Q: What does r²SCAN give for hexagonal Sr1 Zn5 in P6/mmm?
A: The theoretical density is 6.308 g/cm3, the mean nearest-neighbor separation is 2.717 Å, the a is 5.480 Å, the lattice constant c is 4.196 Å and the average distance from the Zn site to the atoms in its nearest-neighbour shell is 2.665 Å.
Experiment gives it a = 5.549, c = 4.283 Å (D2d).